Calculated properties

Y6BiSb2Te3 [C2/m, no. 12] was studied in r2SCAN+rVV10, where its E_above_hull equals 3 meV atom⁻¹, its cohesive energy per atom equals 4.95 eV atom⁻¹, its DOS at EF equals 0.39 per eV per atom, its unrenormalized Sommerfeld coefficient γ0 equals 11.0 mJ/(mol K²), its D_calc equals 6.41 g/cc and its formation energy with SOC equals -1.465 eV atom⁻¹.

Hf2BCl2 [R-3m, no. 166] was studied in r2SCAN+rVV10, where its E_above_hull equals 0.0 meV atom⁻¹, its cohesive energy per atom equals 6.08 eV atom⁻¹, its DOS at EF equals 0.20 per eV per atom, its unrenormalized Sommerfeld coefficient γ0 equals 2.40 mJ/(mol K²), its D_calc equals 7.85 g/cc and its formation energy with SOC equals -1.614 eV atom⁻¹.

Within r2SCAN, Ca2Cu4Ga3Sn intermetallic [P-4m2, no. 115] is found to have an E_above_hull of 53 meV atom⁻¹, a cohesive energy per atom of 3.48 eV atom⁻¹, a DOS at EF of 0.37 per eV per atom, an unrenormalized Sommerfeld coefficient γ0 of 8.7 mJ/(mol K²), a D_calc of 6.01 g/cc and a formation energy with SOC of -0.325 eV atom⁻¹.

Within r2SCAN, Ca3Ni8Cu intermetallic [R-3m, no. 166] is found to have an E_above_hull of 3 meV atom⁻¹, a cohesive energy per atom of 4.06 eV atom⁻¹, a DOS at EF of 0.67 per eV per atom, an unrenormalized Sommerfeld coefficient γ0 of 19.0 mJ/(mol K²) and a D_calc of 6.30 g/cc.

the scandium zirconium platinum silicide ScZrPt4Si2 [Amm2, no. 38] was studied in r2SCAN, where its E_above_hull equals 0.0 meV atom⁻¹, its cohesive energy per atom equals 6.40 eV atom⁻¹, its DOS at EF equals 0.29 per eV per atom, its unrenormalized Sommerfeld coefficient γ0 equals 5.44 mJ/(mol K²), its D_calc equals 12.63 g/cc and its formation energy with SOC equals -1.161 eV atom⁻¹.

CrP2S7 [C2] was studied in r2SCAN+rVV10, where its E_above_hull equals 80 meV atom⁻¹, its cohesive energy per atom equals 3.61 eV atom⁻¹, its DOS at EF equals 0.43 per eV per atom, its unrenormalized Sommerfeld coefficient γ0 equals 10.2 mJ/(mol K²) and its D_calc equals 2.31 g/cc.

Within r2SCAN, La2RhPt7Ge [Amm2] is found to have an E_above_hull of 8 meV atom⁻¹, a cohesive energy per atom of 6.09 eV atom⁻¹, a DOS at EF of 0.43 per eV per atom, an unrenormalized Sommerfeld coefficient γ0 of 11.2 mJ/(mol K²), a D_calc of 14.52 g/cc and a formation energy with SOC of -0.881 eV atom⁻¹.

Within r2SCAN+U, Rb2LiFeF6 [Fm-3m] is found to have a Cv(50 K) of 51 J/(mol K), a Cv(100 K) of 124 J/(mol K), a Cv(200 K) of 195 J/(mol K), a Cv(298 K) of 221 J/(mol K), a Cv(600 K) of 242 J/(mol K) and a Cv(1000 K) of 247 J/(mol K).